{"compound": "Gd2RuOsP2O2", "space_group": "P-4m2", "method": "r²SCAN", "small-sphere absorption in water over the 400–700 nm range [μm²/μm³]": 13, "small-sphere absorption in water over the 700–1350 nm range [μm²/μm³]": 4.0}
{"compound": "sarcopside-type trinickel bis(orthophosphate)", "method": "r2SCAN+U", "energy above hull (E_hull) [meV atom⁻¹]": 0.0, "volumetric mass density [g cm⁻³]": 4.38}
{"compound": "Hg5MgS4Te2", "space_group": "P3m1, trigonal", "method": "MACE-MPA-0 (machine-learned potential)", "lowest ω_opt(Γ) (< 0 if imaginary) [1/cm]": 17.16}
{"compound": "Rb5Li6B11O22", "space_group": "C2, monoclinic", "method": "r²SCAN", "remark": "signs depend on the cell's orientation", "ionic contribution to the electro-optic coefficient r41 [pm/V]": 0.68, "ionic contribution to the electro-optic coefficient r12 [pm/V]": 0.64, "ionic contribution to the electro-optic coefficient r52 [pm/V]": -0.60, "ionic contribution to the electro-optic coefficient r61 [pm/V]": 0.18, "ionic contribution to the electro-optic coefficient r22 [pm/V]": 0.06, "ionic contribution to the electro-optic coefficient r43 [pm/V]": -0.14}
{"compound": "SrLa12Co6", "space_group": "Im-3, cubic", "method": "r²SCAN", "magnetic polarization J [T]": 0.015, "P(E_F) [%]": -5}
{"compound": "KCuRhF6", "space_group": "Imma", "method": "r2SCAN+U", "electric field gradient (EFG) V_zz at potassium nuclei [×10²¹ V/m²]": 0.34, "K-site field-gradient asymmetry parameter": 0.79, "unsigned quadrupole coupling constant (QCC) of K [MHz]": 0.497, "maximum potassium nuclear quadrupole resonance (NQR) frequency [MHz]": 0.273, "electric field gradient (EFG) V_zz at copper nuclei [×10²¹ V/m²]": 27.6, "Cu-site field-gradient asymmetry parameter": 0.03}
{"compound": "ScSi on Si(001), with segregated S", "method": "r²SCAN", "interfacial energy per unit area (γ_int) [J m⁻²]": 0.64}
{"compound": "LiSr2Si3", "space_group": "Fddd, orthorhombic", "method": "r2SCAN+SOC", "remark": "The undoped crystal's own electrons and holes change the coefficient by 10 μV/K or more up to 10²⁰ per cm³ at 300 K, up to 10²⁰ at 600 K and up to 10²¹ at 900 K, and the second set's often at heavier doping and lower temperature too. Those values, of which some even have their sign reversed, hang on the gap, and on giving electrons and holes the same relaxation time. r2SCAN usually makes a gap too narrow. HSE06 gives these bands no gap", "a-axis Seebeck coefficient α_a (undoped, T = 300 K) [μV/K]": -145, "a-axis Seebeck coefficient α_a (undoped, T = 600 K) [μV/K]": -146, "a-axis Seebeck coefficient α_a (undoped, T = 900 K) [μV/K]": -140, "Seebeck coefficient S_b of the undoped material at 300 K [μV/K]": 77, "Seebeck coefficient S_b of the undoped material at 600 K [μV/K]": 0, "Seebeck coefficient S_b of the undoped material at 900 K [μV/K]": -42}
{"compound": "Nb3Se5Cl7", "space_group": "P2_1/m, monoclinic", "method": "r2SCAN+rVV10", "m_h* (∥ b) [m₀]": 1.2, "hole eff. mass (a direction) [m₀]": 1.2}
{"compound": "MgCoMn3O8", "space_group": "C2/m, monoclinic", "method": "r2SCAN+U", "theoretical smallest direct band-gap energy E_g,dir [eV]": 0.27}
{"compound": "KAg2MnBr8", "space_group": "P-1, triclinic", "method": "r2SCAN+U+rVV10", "magnetic moment [μB per atom]": 0.37}
{"compound": "lithium metatantalate", "space_group": "P-1, triclinic", "system": "conduction electrons", "method": "HSE06+SOC", "Seebeck coefficient (1e+18 cm⁻³ doping, 900 K) [μV/K]": -847, "Seebeck coefficient (1e+19 cm⁻³ doping, 900 K) [μV/K]": -649, "Seebeck coefficient (1e+20 cm⁻³ doping, 900 K) [μV/K]": -450, "Seebeck coefficient (1e+21 cm⁻³ doping, 900 K) [μV/K]": -250}
{"compound": "Mn3HgS3Te", "space_group": "Pmm2, orthorhombic", "method": "HSE", "remark": "not the ground state", "average volume per atom [Å³ per atom]": 25.7}
{"compound": "BiSc2O2", "space_group": "I4/mmm, tetragonal", "method": "GGA-PBEsol", "phonon-limited electrical resistivity at 300 K in the lowest-resistivity direction [μΩ-cm]": 23.41, "electrical resistivity anisotropy ratio (max/min)": 171.78, "electron-phonon resistivity at 77 K in the Ziman approximation [μΩ-cm]": 8.49, "phonon-limited TCR at 300 K [% per K]": 0.338, "τ_Drude(300 K) [fs]": 5.6, "DFT-PBEsol intraband plasma frequency [eV]": 4.99}
{"compound": "Hf2TiPt2Ni2As4", "space_group": "Pm, monoclinic", "system": "Co replacing Ni (Co_{Ni}) (9-fold site), 1 in 6", "method": "GGA-PBEsol", "density of states within about 0.4 eV of the Fermi energy [states/eV per atom]": 0.361}
{"compound": "Bi4SSeTe4", "space_group": "Cm", "method": "M06-2X", "theoretical energy gap [eV]": 3.47}
{"compound": "KIrS2", "space_group": "R-3m, rhombohedral", "method": "r²SCAN", "volumetric mass density [g cm⁻³]": 6.14, "energy relative to the most stable decomposition products [meV atom⁻¹]": -48, "energy of cohesion [eV/atom]": 4.35}
{"compound": "VNi2Zn", "space_group": "P4/mmm, tetragonal", "method": "r²SCAN", "energy below which phonons contribute half of the electrical resistivity at 77 K [meV]": 20}
{"compound": "I-43d Bi4Si3O12(100) on P41212 SiO2(001)", "method": "r2SCAN+rVV10", "shortest interfacial contact distance [Å]": 1.61}
{"compound": "Ga4SbAs3", "space_group": "P-43m", "system": "Mg on Ga's site", "method": "DD-RSH-CAM", "acceptor level (0/-1) above E_v [eV]": 0.03, "acceptor level (0/-1) below E_c [eV]": 0.88}
{"compound": "IrPtGa4", "space_group": "I41/amd", "method": "r²SCAN", "g(E_F) [per eV per atom]": 0.43}
{"compound": "RbMgSbI6", "space_group": "P312", "system": "at 8 GPa", "method": "r²SCAN", "lowest ω_opt(Γ) (< 0 if imaginary) [1/cm]": -41.44, "mean clamped-ion dielectric constant": 5.443, "isotropically averaged refractive index n(λ → ∞)": 2.333, "n_e − n_o": -0.094}
{"compound": "TaTiNb5Pd", "space_group": "Immm, orthorhombic", "method": "BEEF-vdW", "average volume per atom [Å³ per atom]": 17.6}
{"compound": "Ca2RhIn6", "space_group": "P-3m1", "method": "r²SCAN", "interband contribution to ε_2 at 3 eV": 13, "interband contribution to ε_2 at 5 eV": 5.1}